First-principles data

Q: What does HSE06 give for CsYZnO₃ (space group Cmcm)?
A: The calculated band gap is 4.61 eV.

Task: estimate the HSE06 result for phi-AgIn2 (space group I4/mcm) (+1.5% uniaxial strain along [110]).
Answer: calculated band gap 0.00 eV
Experiment gives unstrained AgIn2 (C16, I4/mcm) a band gap of 0 eV (a metal, no gap).

Task: estimate the HSE06 result for RbAl(NH₂)₄ (space group P4/n).
Answer: calculated band gap 4.79 eV

Task: estimate the HSE06 result for LiGa3As2Se2 (space group P-4m2).
Answer: calculated band gap 1.62 eV

Q: What does r2SCAN give for ScRuGe₂ (space group Pbam)?
A: The calculated band gap is 0.00 eV.

Task: estimate the GW (G0W0 from HSE06) result for NaP₃O₈ (space group C2/m) (-1% uniaxial strain along [001]).
Answer: calculated band gap 8.69 eV

Q: What does r2SCAN give for ZrMoZn4 (space group F-43m)?
A: The calculated band gap is 0.00 eV.

Task: estimate the PBEsol result for ordered PtGe₀.₅Sn₀.₅ (space group Fdd2).
Answer: calculated band gap 0.00 eV